cubic perovskite RbUO<sub>3</sub>(100) (on: cation) was studied in r²SCAN+U (remark: with the H2O split), where its E<sub>ads</sub>(H<sub>2</sub>O) on a metal or metalloid ion equals -1.78 eV and its adsorption energy difference (CO minus H<sub>2</sub>O) at a metal or metalloid cation site equals 1.33 eV.